Computed values

[r2SCAN] MnPt5 (space group P2/m) (remark: another spin order may be lower): net moment per formula unit = 5.20 μB
[LDA] cubic TaPb2FeO6 (space group No. 225) (remark: another spin order may be lower): net moment per formula unit = 4.83 μB
[r2SCAN] Co3GaSn2 (space group P6/mmm): net moment per formula unit = 0.00 μB
[r2SCAN+rVV10] trigonal Cu2Ni3Ag (space group No. 164) (remark: another spin order may be lower): net moment per formula unit = 1.47 μB
[r2SCAN] scheelite-type rubidium metaperiodate: net moment per formula unit = 0.00 μB
[PBEsol] tetragonal AlGa4Fe (space group No. 140): net moment per formula unit = 0.43 μB
[r2SCAN] Mn7PdN2 (space group P4/mmm) (remark: the magnetic order is undecided): net moment per formula unit = 10.1 μB
[HISS] rhombohedral Fe2Sb3 (space group No. 167) (remark: other calculations of this phase find no net moment): net moment per formula unit = 3.72 μB
[r2SCAN] monoclinic Pd2CuF6 (space group No. 12): net moment per formula unit = 0.00 μB
[r2SCAN+rVV10] tetragonal zirconium silicon selenide (space group No. 129): net moment per formula unit = 0.00 μB
[SCAN+rVV10] orthorhombic Pt4Co2Fe3Mn (space group No. 25) (remark: another spin order may be lower): net moment per formula unit = 18.73 μB
[r2SCAN+rVV10] monoclinic InBi2S4I (space group No. 12): net moment per formula unit = 0.00 μB